Formula; Space group; Functional; Result
tetragonal Bi3Cu4K; P4/mmm; GGA-PBEsol; "volume of the conventional unit cell 178.4 Å³; number of atoms in the cell 8; volume per atom 22.29 Å³"
orthorhombic Al4BSb2As3; Imm2; SevenNet-0 (machine-learned potential); "conventional cell volume 466.9 Å³; number of formula units Z 2"
trigonal BiNaKFr; P-3m1; r²SCAN; unit cell volume (8 atoms) 364.4 Å³
rhombohedral MgGeSSe; R3m; GGA-PBE; "unit cell volume (hexagonal axes) 249.6 Å³; number of formula units Z 3"
triclinic Si3H3N2Cl7; P1; r²SCAN+D4; "unit cell volume 330.2 Å³; number of atoms in the cell 15"
monoclinic Au3Pt; C2/m; PET-OMat-S (machine-learned potential); "volume of the unit cell 138.0 Å³; number of formula units Z 2"
MgBe7Te8; F-43m; r²SCAN+rVV10; "unit cell volume (64 atoms) 1521 Å³; volume per atom 23.77 Å³"
AuCu2Sn; P3m1; r²SCAN; "volume of the unit cell 67.21 Å³; number of formula units Z 1"